[r2SCAN+rVV10] AsSF (P21/m) (remark: without LO-TO splitting): highest optical phonon frequency at Γ = 530 1/cm